FeAsP (space group Pmn2$_{1}$, no. 31) was studied in HSE06, where its calculated lowest direct bandgap equals 1.72 eV and its calculated SOC-corrected band gap equals 1.35 eV.